Formula	Space group	Method	Bulk modulus in the Reuss approximation at 300 K computed with a machine-learned force field [GPa]
Zr4TaNbN6	Pm	a learned potential, Reuss's bound at 300 K, on a structure that the potential relaxed and DFT didn't	285.4